Computed values

Within r2SCAN, Nb<sub>4</sub>SnSrO<sub>12</sub> (P-1) is found to have a M<sub>tot</sub> of 0.00 μB per formula unit.